NiRhCo2 (#166)
functional: GGA-PBEsol
unit cell volume (hexagonal axes, Z = 3): 137.3 Å³

KBi(CO3)2 (#15)
functional: HSE06 hybrid DFT
unit cell volume: 572.4 Å³
number of formula units Z: 4

Si2GeC (#115)
functional: optB88-vdW
unit cell volume (Z = 1): 62.07 Å³
volume per atom: 15.52 Å³

zinc-blende cadmium(II) sulfide
functional: r2SCAN+rVV10
unit cell volume: 200.2 Å³
number of formula units Z: 4

RbK2AuO (#123)
functional: LAK
unit cell volume: 153.4 Å³
number of formula units Z: 1

monoclinic soda ash
functional: HSE06+D3
cell volume V (Z = 4): 261.8 Å³

Y2AuMg (#225)
functional: PET-OMat-S (machine-learned potential)
unit cell volume: 398.0 Å³
number of atoms in the cell: 16
volume per atom: 24.87 Å³

Ga2InN3 (#164)
functional: PET-OMat-S+D3(BJ) (machine-learned potential)
unit cell volume: 63.59 Å³
number of atoms in the cell: 6

InGaS3 (P1)
functional: r2SCAN+rVV10
cell volume (25 atoms): 569.5 Å³

Sc4(SO3)(SO4)5 (P1)
functional: r2SCAN meta-GGA
unit cell volume: 489.4 Å³
number of atoms in the cell: 33

La3Mg2Ga9 (#71)
functional: r2SCAN meta-GGA
cell volume (Z = 2): 588.6 Å³

NiPdSn2 (P21/m)
functional: r2SCAN meta-GGA
unit cell volume (8 atoms): 141.3 Å³
volume per atom: 17.66 Å³

Ba4Mo2S7O (#12)
functional: GGA-PBEsol
unit-cell volume: 639.5 Å³
number of formula units Z: 2
volume per atom: 22.84 Å³

Mg5RhZn (#123)
functional: r2SCAN+SOC
volume of the conventional unit cell: 136.6 Å³
number of atoms in the cell: 7

Nb5Mn (#65)
functional: r2SCAN meta-GGA
unit cell volume (12 atoms): 201.0 Å³

C9H9NO2S (#2)
functional: r2SCAN+rVV10
volume of the conventional unit cell (Z = 2): 431.6 Å³
volume per atom: 9.810 Å³

Rb7Ni2F11 (#139)
functional: r2SCAN+U
volume of the conventional unit cell: 728.4 Å³
number of formula units Z: 2
volume per atom: 18.21 Å³

RbKAl2Ge2 (R3m)
functional: r2SCAN meta-GGA
conventional cell volume (hexagonal axes): 599.0 Å³
number of atoms in the cell: 18

Pd2ZnSi2 (#12)
functional: HSE06 hybrid DFT
cell volume (Z = 2): 160.0 Å³
volume per atom: 16.00 Å³

InAlAsSb (#160)
functional: vdW-DF-C09
cell volume V (hexagonal axes): 349.1 Å³
number of atoms in the cell: 12

Cs2Li2HfO4 (#132)
functional: HSE06 hybrid DFT
unit cell volume: 348.1 Å³
number of atoms in the cell: 18

LiLu2AgMg8S12 (#22)
functional: r2SCAN meta-GGA
unit cell volume (96 atoms): 1766 Å³

A15 Zr3Au (#223)
functional: r2SCAN meta-GGA
unit cell volume (Z = 2): 167.3 Å³

Ga6P5As (#8)
functional: optB88-vdW
volume of the conventional unit cell (Z = 2): 522.2 Å³

Sr2AgPdNi7Au (P-6m2)
functional: MACE-MPA-0 (machine-learned potential)
cell volume (12 atoms): 199.1 Å³

ZnPdScF7 (#2)
functional: r2SCAN meta-GGA
unit cell volume: 258.0 Å³
number of formula units Z: 2

Y3Sb5O12 (#217)
functional: r2SCAN+rVV10
unit cell volume (Z = 4): 1234 Å³

LiBe2BO3F2 (#155)
functional: GGA-PBEsol
remark: doubtful
cell volume V (hexagonal axes, 27 atoms): 251.3 Å³
volume per atom: 9.307 Å³

LaPt2Zn2 (#69)
functional: HSE06 hybrid DFT
cell volume V (Z = 4): 392.7 Å³
volume per atom: 19.63 Å³

rock-salt strontium sulphide
functional: GGA-PBE
volume of the conventional unit cell: 222.2 Å³
number of atoms in the cell: 8

zinc-blende indium(III) antimonide
functional: r2SCAN meta-GGA
conventional cell volume (8 atoms): 282.0 Å³

beta-indium(II) selenide
functional: PBE+D3(BJ)
volume of the unit cell: 233.9 Å³
number of atoms in the cell: 8